First-principles data

indium gallium antimonide InGa₅Sb₆ in Pmm2 | PBEsol | cell volume V (Z = 1) 354.3 Å³
intermetallic Mg₂AuAgZn₂ in P6̄m2 | PBE | conventional cell volume (6 atoms) 106.1 Å³
manganese chromium oxide MnCr₂O₅ in Cc | r²SCAN+U | cell volume 313.3 Å³ | number of atoms in the cell 32
Ta2C in P-31m | PBEsol | volume of the conventional unit cell (Z = 3) 122.3 Å³
strontium titanium oxide SrTiO₃ in R3̄c | HSE06 | volume of the conventional unit cell (hexagonal axes, 30 atoms) 354.3 Å³
ilmenite CdTiO₃ | r²SCAN | unit-cell volume (hexagonal axes) 354.5 Å³ | number of formula units Z 6 | volume per atom 11.82 Å³
lithium aluminum zirconium oxide LiAlZr₂O₆ in P4/mmm | rigid-ion Morse (force field) | unit cell volume (10 atoms) 135.2 Å³
CsSbF₆ in R3̄ | optB86b-vdW | unit cell volume (hexagonal axes, 24 atoms) 431.3 Å³
intermetallic NdZnGa₃ in I4̄m2 | r²SCAN | unit cell volume 191.2 Å³ | number of atoms in the cell 10
Cd₂SSe in P4̄m2 | optB86b-vdW | unit cell volume 108.6 Å³ | number of formula units Z 1
scandium aluminum oxide ScAlO₃ in C2/m | rigid-ion Morse (force field) | unit cell volume (Z = 4) 217.9 Å³
CuSe₃Br in Pmna | BEEF-vdW | conventional cell volume 570.6 Å³ | number of atoms in the cell 20
LaSbO₄ in P2₁/c | r²SCAN | volume of the conventional unit cell (24 atoms) 330.7 Å³
HfZrGe2O8 in I-4 | MACE-MPA-0+D3(BJ) (machine-learned potential) | cell volume V 253.1 Å³ | number of formula units Z 2
CdSiO₃ in P2₁/c | HSE06+D3 | unit cell volume (Z = 12) 750.0 Å³
MnPS3 in C2/m | LDA+U | volume of the unit cell 388.8 Å³ | number of atoms in the cell 20 | volume per atom 19.44 Å³
BaFe₂Nb₂(PO₄)₆ in P2₁/c | r²SCAN+U | unit cell volume 977.2 Å³ | number of formula units Z 2
lead tin selenide Pb₄SnSe₅ in I4/mmm | PET-OMat-S (machine-learned potential) | volume of the conventional unit cell (20 atoms) 592.1 Å³ | volume per atom 29.61 Å³
TeS₂ in P3̄m1 | r²SCAN+rVV10 | unit-cell volume (3 atoms) 73.62 Å³ | volume per atom 24.54 Å³
FeVSbO6 in P42nm | r²SCAN+U+rVV10 | cell volume 190.3 Å³ | number of atoms in the cell 18
zirconium platinum nickel germanide Zr₂PtNiGe₂ in P4̄m2 | SevenNet-l3i5+D3(BJ) (machine-learned potential) | unit cell volume (Z = 1) 108.5 Å³
Cs₂RbBi₂Ta₃O₁₂ in Cm | r²SCAN+rVV10 | unit-cell volume 791.2 Å³ | number of atoms in the cell 40
tantalum chromium molybdenum phosphide TaCrMo₂P₄ in Pmm2 | r²SCAN | cell volume 114.0 Å³ | number of atoms in the cell 8
rhenium oxide ReO₃ in P3̄1c | PBE | cell volume V (16 atoms) 194.1 Å³ | volume per atom 12.13 Å³